## 4H-SiC–amorphous Y₀.₈P₀.₂O₁.₇ interface
r²SCAN with hybrid band edges results
remark: a learned potential made the glass
hole barrier: 2.27 eV

## Pt₃Hf/amorphous ZrO₂
r²SCAN with HSE06 band edges results
remark: a learned potential made the glass; doubtful
hole barrier: 3.271 eV

## BeSn on amorphous HfO2
r²SCAN with HSE06 band edges results
remark: a learned potential made the glass; doubtful
hole barrier: 4.20 eV

## GaN–amorphous Al₀.₅Ti₀.₅O₁.₅N₀.₁₇ interface
r²SCAN with hybrid band edges results
remark: a learned potential made the glass
hole barrier: 0.647 eV

## AuCu/amorphous ZrO₂
r²SCAN with HSE06 band edges results
remark: a learned potential made the glass; doubtful
hole barrier: 3.47 eV

## Fm3̄m Pt(110) on top of P2₁/m Bi₂In₄S₉(001)
r²SCAN+rVV10 with HSE06 band edges results
remark: this method failed a lab check: a barrier's change between two metals on one substrate
hole barrier: 1.46 eV

## IrW on amorphous Al2O3
r²SCAN with HSE06 band edges results
remark: a learned potential made the glass; doubtful
hole barrier: 3.782 eV

## amorphous Hf0.9Mg0.1O1.9 on GaN
r²SCAN with hybrid band edges results
remark: a learned potential made the glass
hole barrier: 0.997 eV

## 4H-SiC–amorphous ZrₓSn₁₋ₓO₂ (x = 0.9) interface
r²SCAN with hybrid band edges results
remark: a learned potential made the glass
hole barrier: 1.714 eV

## Cd₂SeTe(001) contacted by WSi₂
r²SCAN with HSE06 band edges results
remark: this method failed a lab check: a barrier's change between two contacts on one III–V crystal; this method failed a lab check: a barrier's change between two nitrides or other such compounds on Si or Ge
hole barrier: 1.07 eV

## Pt₃Si/amorphous Al₂O₃
r²SCAN with HSE06 band edges results
remark: a learned potential made the glass; doubtful
hole barrier: 3.32 eV

## Bi₂Te₃ monolayer in contact with Zn(101̄0)
r²SCAN+rVV10 with HSE06 band edges results
remark: this method failed a lab check: a barrier's change between two contacts, against spectra
hole barrier: 1.28 eV

## W₃Ru/amorphous Al₂O₃
r²SCAN with HSE06 band edges results
remark: a learned potential made the glass; doubtful
hole barrier: 4.055 eV

## Fm3̄m LaSb(100) on top of Fm3̄m PbF₂(110)
r²SCAN+rVV10 with HSE06 band edges results
remark: this method failed a lab check: a barrier's change between two metals on one substrate
hole barrier: 3.99 eV

## La/amorphous SiO₂
r²SCAN with HSE06 band edges results
remark: a learned potential made the glass; doubtful
hole barrier: 6.014 eV

## crystalline IrV/amorphous ZrO₂, interfacial oxygen 7 nm⁻²
r²SCAN with HSE06 band edges results
remark: a learned potential made the glass; doubtful
hole barrier: 3.086 eV

## CuMo/amorphous Al₂O₃
r²SCAN with HSE06 band edges results
remark: a learned potential made the glass; doubtful
hole barrier: 4.42 eV

## 4H-SiC–amorphous Sm₀.₉Si₀.₁O₁.₅₅ interface
r²SCAN with hybrid band edges results
remark: a learned potential made the glass; 4f levels left out
hole barrier: 2.089 eV

## 4H-SiC–amorphous Nb₀.₈Mg₀.₂O₁.₈₉N₀.₂₁ interface
r²SCAN with hybrid band edges results
remark: a learned potential made the glass
hole barrier: 1.842 eV

## Lu5Si3 on ZnO(10-10)
r²SCAN with HSE06 band edges results
remark: this method failed its lab check
hole barrier: 2.59 eV

## largely disordered La₃Ta/amorphous ZrO₂
r²SCAN with HSE06 band edges results
remark: a learned potential made the glass; doubtful
hole barrier: 4.38 eV

## OsSi on amorphous HfO2
r²SCAN with HSE06 band edges results
remark: a learned potential made the glass; doubtful
hole barrier: 3.85 eV

## BiRu on amorphous HfO2
r²SCAN with HSE06 band edges results
remark: a learned potential made the glass; doubtful
hole barrier: 3.471 eV

## amorphous Al2Zn2O5 on 4H-SiC
r²SCAN with hybrid band edges results
remark: a learned potential made the glass
hole barrier: 2.688 eV